Computed values

When orthorhombic HgK2Se2 (space group Pbam) is calculated with r2SCAN+rVV10, the magnetic moment per atom is 0.0 μB/atom. When RbLiO (space group P21/m) is calculated with r2SCAN+rVV10, the magnetic moment per atom is 0.0 μB/atom. We ran r2SCAN on tetragonal FeNi2P (space group I-4) (remark: the magnetic order is undecided) and found that its magnetic moment per atom is 0.7 μB/atom. We ran r2SCAN on tetragonal B4EuRe4 (space group P42212) and found that its magnetic moment per atom is 0.7 μB/atom. We ran r2SCAN on tetragonal GeO4Rh (space group I41md) and found that its magnetic moment per atom is 0.2 μB/atom. When triclinic B2CuMnO6 (space group P-1) is calculated with r2SCAN, the magnetic moment per atom is 0.2 μB/atom. We ran PBE on hexagonal CaPt3Si2 (space group P6/mmm) and found that its magnetic moment per atom is 0.0 μB/atom. We ran r2SCAN on rhombohedral BaGaH5 (space group R32) and found that its magnetic moment per atom is 0.0 μB/atom. We ran PBEsol on orthorhombic AuCs2KSe2 (space group Ibam) and found that its magnetic moment per atom is 0.0 μB/atom. When cubic Cl6Cs2LuRb (space group Fm-3m) is calculated with r2SCAN0, the magnetic moment per atom is 0.0 μB/atom. When monoclinic Cs2F5Sb (space group Cm) is calculated with r2SCAN, the magnetic moment per atom is 0.0 μB/atom. When triclinic Al2BaSe6Ti (space group P1) is calculated with PBE, the magnetic moment per atom is 0.0 μB/atom. When Lu2NCl2 (space group P-3m1) is calculated with rev-vdW-DF2, the magnetic moment per atom is 0.0 μB/atom. When monoclinic ordered Hf0.5Zr0.5SeS2 (space group Pm) is calculated with r2SCAN+rVV10, the magnetic moment per atom is 0.0 μB/atom. When monoclinic F4Fe2O (space group C2/m) is calculated with r2SCAN+U, the magnetic moment per atom is 0.0 μB/atom. We ran r2SCAN on rhombohedral AsP (space group R3m) and found that its magnetic moment per atom is 0.0 μB/atom.